Simulation summary

HSE06 with spin-orbit coupling predicts that tetragonal LaAuSb2 in P4/nmm has a spin–orbit lowering of the HSE06 gap E_g of 0.00 eV and a non-SOC HSE06 bandgap of 0.00 eV.